Calculated properties

crystal  symmetry  case  theory  result
SrY2Si3O10  P-1  neutral Sr vacancy, Sr-rich  r2SCAN  ΔE<sub>f</sub> without atomic relaxation 11.89 eV; total magnetic moment change ΔM 2 μB
GeSi3  P-4m2  neutral Si vacancy, site 2g at 0 0.5 0.25, Si-rich  r2SCAN  ΔE<sub>f</sub> without atomic relaxation 3.81 eV
Ag<sub>3</sub>PdSc<sub>4</sub>  P4/mmm  neutral palladium vacancy (V<sub>Pd</sub>), Pd-rich conditions  r2SCAN  ΔE<sub>f</sub> without atomic relaxation 2.42 eV; total magnetic moment change ΔM 0.0 μB
SnPb<sub>7</sub>Te<sub>8</sub>  Fm-3m  neutral tin vacancy (V<sub>Sn</sub>), Sn-rich conditions  r2SCAN+rVV10  ΔE<sub>f</sub> without atomic relaxation 1.17 eV; total magnetic moment change ΔM 0.0 μB